monoclinic Fe2VS3 (space group C2/c, no. 15)
functional: DFT (r2SCAN)
net spin moment: 0.00 μB per atom

orthorhombic Cd2SbO2(PO4) (space group Cmc21, no. 36)
functional: DFT (r2SCAN)
net spin moment: 0.00 μB per atom

trigonal Cs2TlIrBr6 (space group P-3m1, no. 164)
functional: DFT (r2SCAN)
net spin moment: 0.00 μB per atom

cubic RaSrCrSbO6 (space group F-43m, no. 216)
functional: DFT (r2SCAN)
net spin moment: 0.00 μB per atom

cubic K2SiH6 (space group Fm-3m, no. 225)
functional: DFT-PBE
net spin moment: 0.00 μB per atom

tetragonal AgMn2FeSe4 (space group I-4, no. 82)
functional: DFT (r2SCAN)
net spin moment: 0.62 μB per atom

B2 CoGa (space group Pm-3m, no. 221), in the CoAl lattice
functional: DFT (r2SCAN)
net spin moment: 0.18 μB per atom

tetragonal ordered Rb0.5K0.5NbO3 (space group P4mm, no. 99)
functional: DFT (r2SCAN)
net spin moment: 0.00 μB per atom

Co20Ga3B6 (space group Fm-3m)
functional: DFT (r2SCAN)
net spin moment: 0.82 μB per atom

trigonal Ga3AsP2 (space group P3m1, no. 156)
functional: DFT (r2SCAN)
net spin moment: 0.00 μB per atom

GaAlP2 (space group P-4m2)
functional: hybrid DFT (HSE06)
net spin moment: 0.00 μB per atom

wolframite-type MnWO4
functional: hybrid DFT (HSE06)
net spin moment: 0.00 μB per atom

orthorhombic RbGeBr3 (space group Amm2, no. 38)
functional: r²SCAN+rVV10
net spin moment: 0.00 μB per atom

tetragonal Li5GaSe4 (space group I-42m, no. 121)
functional: hybrid DFT (HSE06)
net spin moment: 0.00 μB per atom

monoclinic Y2Hf2O7 (space group Cc, no. 9)
functional: DFT (r2SCAN)
net spin moment: 0.00 μB per atom

cubic MgCoSb (space group F-43m, no. 216)
functional: DFT (r2SCAN)
net spin moment: 0.00 μB per atom

tetragonal Ba3Mg26P6 (space group P4/mmm, no. 123)
functional: DFT (r2SCAN)
net spin moment: 0.00 μB per atom

rhombohedral Ca6HgSI6Br6 (space group R-3, no. 148)
functional: DFT (r2SCAN)
net spin moment: 0.00 μB per atom

monoclinic AgPS3 (space group C2/m, no. 12)
functional: r²SCANh
net spin moment: 0.00 μB per atom

tetragonal Dy2ZnSb4 (space group P-4m2, no. 115)
functional: DFT (r2SCAN)
remark: 4f moments left out
net spin moment: 0.00 μB per atom

hexagonal HfCo3BeB (space group P-6m2, no. 187)
functional: DFT (r2SCAN)
remark: the magnetic order is undecided
net spin moment: 0.06 μB per atom

trigonal RbVWBr6 (space group P312, no. 149)
functional: r²SCAN+U+rVV10
remark: the magnetic order is undecided
net spin moment: 0.67 μB per atom

NaRh2O4H (space group P-3m1)
functional: DFT (r2SCAN)
net spin moment: 0.00 μB per atom

monoclinic LiLa2SbO6 (space group C2/m, no. 12)
functional: DFT (r2SCAN)
net spin moment: 0.00 μB per atom